DFT results

When Hf2Mo2C3 [C2/m] is calculated with DFT (r2SCAN), the volume is 12.7 Å³/atom.
When RbK2LuV2O8 [P-3m1] is calculated with r²SCAN shifted to the HSE06 gap, the refractive index at long wavelengths is 1.84, the electronic permittivity is 3.39, the refractive index at 589 nm is 1.88, the birefringence at long wavelengths is 0.062, the birefringence at 589 nm is 0.066 and the Abbe number is 29.
When As on the Te site (As(Te)) in Ga2Te5 [I4/m] (site 8h at 0.19 0.33 0, in the growth that favours it most) is calculated with r²SCAN+rVV10 with HSE06 band edges, the formation energy with Fermi level in mid gap is 0.45 eV.
When LaPd6Te2 [I4mm] is calculated with DFT (r2SCAN), the unscreened plasma energy of free electrons is 3.06 eV, the least unscreened plasma energy over polarisations is 2.57 eV, the lowest plasmon is 11.90 eV, the plasmonic quality −ε1/ε2 at 633 nm is 0.05, the sunlight absorbed by an opaque piece is 47 % and the daylight through a 10 nm film is 32 %.
When the (110) surface of Sr2CaAg2 [P4/mbm] (ending in half a plane of Ca over Sr) is calculated with DFT (r2SCAN), the surface energy is 0.60 J/m2.
When a neutral Ni vacancy in CsNiBr3 [P63/mmc] (30-atom cell, from the pure elements) is calculated with GAM (remark: doubtful: it includes the strain energy of another functional's geometry), the formation energy is 1.46 eV.
We ran DFT (r2SCAN) on TiNbMn [I4mm] and found that its states at the Fermi level per eV per atom of its element (Ti 3d) is 0.89, its states at the Fermi level per eV per atom of its element (Nb 4d) is 0.69 and its states at the Fermi level per eV per atom of its element (Mn 3d) is 0.70.
When Na3Cr2PuS6 [C2/m] is calculated with DFT (r2SCAN), the band centre from the valence band top (filled shells, S 3p) is -3.49 eV.
When Tm2Ru [I4/mcm] is calculated with DFT (r2SCAN), the phonon-limited resistivity at 300 K along the best direction in r2SCAN, with any correction for spin-orbit coupling is 26.58 μΩ cm.
We ran PET-OMat-S (machine-learned potential) on SrCaMgSe3 [C2/c] (remark: doubtful: the cell and its end members may not have kept one structure) and found that its energy of mixing from Ca2MgSe3 and Sr2MgSe3 in the Immm structure is 6.906 meV/atom.
When CuIn2PSe2 [I-4m2] is calculated with r²SCAN+rVV10, the bulk modulus is 66 GPa.
When Cd3AsTe2 [Cmc21] is calculated with r²SCAN+rVV10, the bulk modulus is 44 GPa.